Computed values

a-Tb0.7B0.3O1.5 on a GaN substrate; r²SCAN with hybrid band edges (remark: a learned potential made the glass; 4f levels left out); hole barrier: 1.231 eV